Calculated properties

formula & symmetry & functional & unit cell volume [Å³] & number of formula units Z \\
\hline
monoclinic Ba$_4$Hg$_2$AsP$_3$ & No. 8 & DFT (r2SCAN) & 626.8 & 2 \\